Li2ScBiS4 [C2/m]; DFT (r2SCAN); unit cell volume: 315.8 Å³; number of atoms in the cell: 16
TlPb2InSe4 [Cmcm]; r2SCAN+rVV10; unit cell volume (Z = 4): 968.3 Å³
Hf3Au [P4/mmm]; DFT (r2SCAN); unit cell volume (Z = 1): 82.40 Å³
D019 AlLa$_3$; SevenNet-0 (machine-learned potential); unit cell volume (Z = 2): 246.8 Å³